Simulation summary

Task: estimate the r²SCAN result for Ca2RhPt3Al4 (space group P-4m2, #115).
Answer: mean Bader basin volume (Ca) 13.4 Å³, mean Bader basin volume (Rh) 25.1 Å³, mean Bader basin volume (Pt) 34.4 Å³ and mean Bader basin volume (Al) 7.3 Å³

Task: estimate the r2SCAN+rVV10 with HSE06 band edges result for a MoS2/WSeTe van der Waals heterostructure (remark: this method failed a lab check: barrier for holes).
Answer: hole barrier from the lower sheet into the upper 1.50 eV

Q: What does PBEsol give for Co4NiCu (space group P3m1, #156)?
A: The density of states within about 0.2 eV of the Fermi level is 0.986 states/eV per atom, the spin polarisation near the Fermi level is -67.07 %, the shear modulus (Hill average) is 97.46 GPa, the Young's modulus (Hill average) is 255.4 GPa, the elastic constant C11 is 373.6 GPa and the elastic constant C12 is 186.1 GPa.

Q: What does PET-OMAD-S (machine-learned potential) give for Ca3SSe2 (space group Immm, #71)?
A: The bulk modulus is 53 GPa.

Q: What does HSE06 give for MnFe2Si (space group Fm-3m, #225) ((001) biaxial strain, ε_∥ = +3%, ε_⊥ = 0)?
A: The theoretical band gap is 0.00 eV.

Task: estimate the r²SCAN result for RbLaO2 (space group P6_3/mmc, #194).
Answer: distance to the next valence band 0.00 eV

Q: What does r2SCAN+U shifted to the HSE06 gap give for V4O5F7 (space group P1, #1)?
A: The onset of direct absorption at 1 per μm is 3.19 eV, the theoretical onset above band gap is 0.14 eV, the onset of direct absorption at 10 per μm is 3.24 eV, the direct absorption at 589 nm is 0.00 per μm and the efficiency of an ideal solar cell 0.5 μm thick by direct absorption is 2.8 %.

Task: estimate the r2SCAN with spin–orbit coupling result for Bi4Te3Se3 (space group Cm) (remark: The undoped crystal's own electrons and holes change the coefficient by 10 μV/K or more up to 10¹⁸ per cm³ at 300 K, up to 10¹⁹ at 600 K and up to 10²⁰ at 900 K, and the second set's often at heavier doping and lower temperature too. Those values, of which some even have their sign reversed, hang on the gap, and on giving electrons and holes the same relaxation time. r2SCAN usually makes a gap too narrow. HSE06 gives these bands a gap of 0.21 eV).
Answer: undoped Seebeck coefficient (third, 300 K) 273 μV/K, undoped Seebeck coefficient (third, 600 K) 270 μV/K and undoped Seebeck coefficient (third, 900 K) 236 μV/K